Calculated properties

CaRh2O6 (space group P-31m)
functional: r2SCAN
ΔE_hull: 68 meV per atom
cohesive energy (E_coh): 4.65 eV atom⁻¹
volumetric mass density: 4.99 g/cc

CsTlHfBr6 (space group P-31c)
functional: r2SCAN+rVV10
formation enthalpy: -1.55 eV atom⁻¹

KUSiO5(OH) (space group P21)
functional: r2SCAN
ΔE_hull: 0.0 meV per atom
cohesive energy (E_coh): 5.80 eV atom⁻¹
volumetric mass density: 4.48 g/cc
formation energy E_f calculated with spin–orbit coupling (SOC): -2.776 eV atom⁻¹

YMgPt2 (space group P4/mmm)
functional: r2SCAN
interband contribution to ε_2 at 0.5 eV: 44
interband contribution to ε_2 at 0.75 eV: 37
interband contribution to ε_2 at 1 eV: 24
interband contribution to ε_2 at 1.25 eV: 18
interband contribution to ε_2 at 1.5 eV: 19
interband contribution to ε_2 at 2 eV: 15

WO3 (space group R-3c), (11-20) surface, ending in half a plane of W over O, from the bulk band edges
functional: HSE06
surface electron affinity: 7.10 eV
measured: WO3 (P21/c): surface electron affinity 6.4 eV

Ba2PdOsO6 (space group C2/m)
functional: r2SCAN
Os–O nearest-neighbor distance: 1.91 Å
Pd–O nearest-neighbor distance: 2.02 Å
Ba–O nearest-neighbor distance: 2.63 Å

Mo2Ir3Rh3 (space group P-6m2), neutral Mo vacancy (site 2 of 2), 24-atom cell
functional: r2SCAN+rVV10+SOC
density of electronic states g(E) within roughly 0.4 eV on either side of the Fermi level: 0.679 states/eV per atom

Cs2Ta3Cl9 (space group C2/m)
functional: r2SCAN+rVV10
Cs 5p PDOS per atom integrated over occupied states: 6.0
barycentre of the filled part of the Cs 5p band referenced to the valence band edge E_v: -8.54 eV
Ta 5d PDOS per atom integrated over occupied states: 3.5
barycentre of the filled part of the Ta 5d band referenced to the valence band edge E_v: -3.13 eV
Cl 3p PDOS per atom integrated over occupied states: 5.4
barycentre of the filled part of the Cl 3p band referenced to the valence band edge E_v: -4.44 eV

Fe3Pt4Ga (space group P4/mmm), neutral iron vacancy
functional: r2SCAN
ΔM_tot per vacancy: -3.06 Bohr magnetons

Cd3Hg2S3Se2 (space group R3m)
functional: PET-OMat-S (machine-learned potential)
isotropic shear modulus μ (Hill approximation): 16.56 GPa
E_Hill: 44.58 GPa
elastic tensor component C11: 75.64 GPa
elastic tensor component C12: 36.49 GPa
elastic tensor component C13: 32.20 GPa
elastic tensor component C33: 79.84 GPa

Li4CaBi2 (space group R-3m)
functional: r2SCAN shifted to the HSE06 gap+SOC
theoretical onset energy in excess of the band gap E_g: 0.67 eV
E_onset (direct absorption, α = 10/μm): 1.82 eV
direct absorption coefficient at 589 nm: 24 per μm
theoretical maximum power conversion efficiency of a 0.5 μm thick solar cell from direct absorption: 6.8 %

dinickel silicide (space group P-62m)
functional: r2SCAN
lowest antisite pair formation energy: 2.45 eV

ordered AgInSe1.5S0.5 (space group C2), hole transport
functional: r2SCAN+SOC
remark: The undoped crystal's own electrons and holes change the coefficient by 10 μV/K or more up to 10¹⁸ per cm³ at 600 K and up to 10¹⁹ at 900 K, and the second set's often at heavier doping and lower temperature too. Those values, of which some even have their sign reversed, hang on the gap, and on giving electrons and holes the same relaxation time. r2SCAN usually makes a gap too narrow. HSE06 gives these bands a gap of 1.15 eV
S (900 K, doping 1e+18 cm⁻³): -66 μV K⁻¹
S (900 K, doping 1e+19 cm⁻³): 467 μV K⁻¹
S (900 K, doping 1e+20 cm⁻³): 312 μV K⁻¹
S (900 K, doping 1e+21 cm⁻³): 153 μV K⁻¹

Hf3Cu4Ge2 (space group P-62m)
functional: r2SCAN
interband contribution to ε_2 at 0.5 eV: 33
interband contribution to ε_2 at 0.75 eV: 30
interband contribution to ε_2 at 1 eV: 26
interband contribution to ε_2 at 1.25 eV: 20
interband contribution to ε_2 at 1.5 eV: 22
interband contribution to ε_2 at 2 eV: 21

Be5Se2Te3 (space group I-4m2), at 12 GPa
functional: r2SCAN
mean atomic volume: 17.8 A^3/atom

SrAl2Te4 (space group P4/nbm)
functional: r2SCAN
volumetric mass density: 4.57 g/cc
energy relative to the most stable decomposition products: -33 meV per atom
cohesive energy (E_coh): 3.59 eV atom⁻¹